Calculated properties

Q: What does HSE06 give for InGeSe (R-3m)?
A: The band gap of a free layer in HSE06 is 1.42 eV.